Calculated properties

Q: What does PET-MAD-S 1.6 (machine-learned potential) give for monoclinic intermetallic Au2CuSn (space group P21/m, No. 11)?
A: The unit cell volume (Z = 2) is 142.7 Å³ and the volume per atom is 17.84 Å³.

Q: What does LDA give for rhombohedral NaLiNb2O6 (sodium lithium niobium oxide) (space group R3, No. 146)?
A: The unit cell volume (hexagonal axes) is 335.4 Å³, the number of formula units Z is 3 and the volume per atom is 11.18 Å³.

Q: What does r2SCAN give for rhombohedral ScCuS2 (scandium copper sulfide) (space group R-3m, No. 166)?
A: The unit cell volume (hexagonal axes, Z = 3) is 260.8 Å³ and the volume per atom is 21.73 Å³.

Q: What does PET-OMat-S (machine-learned potential) give for Ru5Rh (space group C2/m)?
A: The unit cell volume is 166.2 Å³, the number of formula units Z is 2 and the volume per atom is 13.85 Å³.

Task: estimate the MACE-MPA-0 (machine-learned potential) result for VZnPt7 (space group Imm2).
Answer: unit cell volume (18 atoms) 272.2 Å³

Task: estimate the r2SCAN result for In2GeSe (space group I-42d).
Answer: unit cell volume 474.1 Å³ and number of formula units Z 4

Task: estimate the r2SCAN result for alpha-tantalum hemicarbide.
Answer: unit cell volume 41.40 Å³ and number of atoms in the cell 3

Q: What does r²SCAN+rVV10 give for orthorhombic intermetallic LaAg2Bi2 (space group Cmcm, No. 63)?
A: The unit cell volume (20 atoms) is 516.8 Å³.

Task: estimate the r2SCAN result for BeLa2Sb2Te (space group P-6m2).
Answer: unit cell volume (Z = 1) 234.0 Å³ and volume per atom 39.00 Å³

Task: estimate the r2SCAN result for NbMo2N3 (space group P6322).
Answer: unit cell volume 123.0 Å³ and number of atoms in the cell 12

Task: estimate the LDA result for tetragonal MgHgSeTe (space group P4/mmm, No. 123).
Answer: unit cell volume 95.38 Å³, number of formula units Z 1 and volume per atom 23.84 Å³

Q: What does PET-OMat-S (machine-learned potential) give for hexagonal diamond Si (space group P63/mmc)?
A: The unit cell volume is 81.68 Å³ and the number of atoms in the cell is 4.

Task: estimate the HSE06 result for tetragonal intermetallic LuAu2 (space group I4/mmm, No. 139).
Answer: unit cell volume (Z = 2) 120.6 Å³

Task: estimate the r2SCAN result for orthorhombic V2MnSi (vanadium manganese silicide) (space group Ama2, No. 40).
Answer: unit cell volume (16 atoms) 193.8 Å³

Task: estimate the PET-OMat-S (machine-learned potential) result for triclinic Ga2AgCuSe2Te2 (space group P1, No. 1).
Answer: unit cell volume 215.5 Å³ and number of atoms in the cell 8

Q: What does PET-OMat-S (machine-learned potential) give for Ir2TiGa (space group Fm-3m)?
A: The unit cell volume (Z = 4) is 235.6 Å³ and the volume per atom is 14.73 Å³.